Calculations on La6As3P2S in C2/m with r2SCAN+rVV10 yield a La-5d N(EF) per eV per La atom of 0.30, a La-4f N(EF) per eV per La atom of 0.036, an As-4s N(EF) per eV per As atom of 0.001, an As-4p N(EF) per eV per As atom of 0.056, a P-3p N(EF) per eV per P atom of 0.053 and a S-3p N(EF) per eV per S atom of 0.029.
Calculations on Mg3Ga2Se6 in R3 with r2SCAN+rVV10 (remark: without LO-TO splitting) yield a highest-frequency Γ mode without LO–TO splitting of 348 cm-1.
Calculations on (S8)3(PBr3) in R3m with r2SCAN+rVV10 yield a Vzz at the P nucleus of -9.22 ×10²¹ V/m², an asymmetry parameter of the electric field gradient at P of 0.00, a Vzz at the Br nucleus of 58.6 ×10²¹ V/m², an asymmetry parameter of the electric field gradient at Br of 0.04, a magnitude of the Br quadrupole coupling constant of 437 MHz and a highest-frequency Br NQR line of 219 MHz.
Calculations on Cs2CeHoSe4 in P-3m1 with r2SCAN+rVV10 yield a μ_Ce (excl. Ho 4f moments) of 1.00 μB.
Calculations on Mg(HSO4)2·H2O in P21/c with r2SCAN+rVV10 yield a convex hull distance ΔE_hull of 0.0 meV atom⁻¹, a cohesive energy Ec of 4.27 eV per atom and a calculated density of 2.52 g cm⁻³.
With r2SCAN+U, we obtain for tetragonal magnesium manganite a heat of formation of -2.33 eV per atom.
With HSE06+D3(BJ), we obtain for CO2 (carbon dioxide) in C2/c (at 1.5 GPa) a theoretical VBM–CBM gap of 8.32 eV.
With r²SCAN, we obtain for Ca2PdNbO6 in P21/m a magnetic ordering temperature in the mean-field approximation of 92 K, a Curie–Weiss temperature of -97 K, a magnon energy bandwidth of 60 meV, a maximum magnon velocity v_max of 66 km s⁻¹ and a velocity of the slowest spin waves of 5.0 km s⁻¹.
With r²SCAN, we obtain for amorphous Zn53Si20Sn15In12 oxide (remark: a learned potential made the glass) a low-frequency dielectric constant of 11.741.
With r²SCAN, we obtain for NaTl2BiF6 in C2/c a rigidity modulus of 14 GPa and an E of 37 GPa.
Calculations on Bi substituting for Sb (3-fold site) in YSb4Te7 in P-3m1 (1 in 12) with r2SCAN+D3(BJ) yield a length of lattice vector a of 4.361 Å, a lattice constant c of 23.97 Å, a mean dopant–neighbour distance over the 3 closest atoms of 3.036 Å and a lattice volume change on a per-atom basis of 0.445 %.
Calculations on Li2AgCrCl6 in R3 with r2SCAN+U yield a m(Cr) of 2.77 μB.
With r²SCAN, we obtain for 2H-MoSe2 in P63/mmc a hole Fröhlich mass of 0.96 m_0 and an electron Fröhlich mass of 0.65 m_0.
With HSE, we obtain for N substituting for O (next to 2 As and 1 Ru) in RuAsO4 in I41md (1 in 16) a density of electronic states g(E) within roughly 0.4 eV on either side of the Fermi level of 0.194 states/eV per atom.
Calculations on Fe2Pt3 in Fdd2 with r²SCAN yield a Fe 3d electron count per atom (filled states) of 6.5, an occupied Fe 3d band center relative to the Fermi level of -3.70 eV, a Pt 5d electron count per atom (filled states) of 9.0 and an occupied Pt 5d band center relative to the Fermi level of -3.71 eV.
Calculations on LaZrS3 in Cmcm with r²SCAN yield a volume-specific absorption cross-section σ_abs/V of a small sphere in H₂O (400–700 nm) of 6.0 μm²/μm³ and a volume-specific absorption cross-section σ_abs/V of a small sphere in H₂O (700–1350 nm) of 11 μm²/μm³.
Calculations on Hf2BC in Amm2 with GGA-PBEsol yield a lowest q = 0 optical phonon frequency ν_opt (minus sign if imaginary) of 154.5 cm-1.
With r²SCAN, we obtain for CeCuSb2 in P4/nmm a ρλ product along the least favorable axis of 79.1 ×10⁻¹⁶ Ω m².
Calculations on Cs3GaO3 in C2/m with r²SCAN yield an effective mass of electrons in the [10−1] direction of 0.54 m_0 and an effective mass of electrons in the plane perpendicular to that direction of 0.39 m_0.
Calculations on PbGe2Si3N8 in Pm with r²SCAN yield an average of the 4 shortest interatomic distances from the Pb site of 2.091 Å.
With r²SCAN, we obtain for Sc2Ag4Zn5 in Fmmm a Sc-3d N(EF) per eV per Sc atom of 1.51, an Ag-4d N(EF) per eV per Ag atom of 0.038 and a Zn-3d N(EF) per eV per Zn atom of 0.010.
Calculations on RbTlCo2Br8 in P-1 with r2SCAN+U+rVV10 shifted to the HSE06 gap yield a RI (long-wavelength limit) of 2.15, an electronic dielectric constant of 4.61, a refractive index n (λ = 589 nm) of 2.27, a long-wavelength refractive-index anisotropy of 0.051, a birefringence at a wavelength of 589 nm of 0.624 and a photon energy at which the direct absorption coefficient reaches 1 μm⁻¹ of 1.75 eV.
With r²SCAN, we obtain for ZnHg4Se2Te3 in I-4m2 (+1% biaxial strain in the (001) plane, other dimensions held) a theoretical VBM–CBM gap of 0.00 eV.
Calculations on DyCrO3 in Pnma (at 600 K) with r2SCAN+U yield a 50% thermal conductivity accumulation frequency at 100 nm grain size of 73 cm-1 and a 90% thermal conductivity accumulation frequency at 100 nm grain size of 300 cm-1.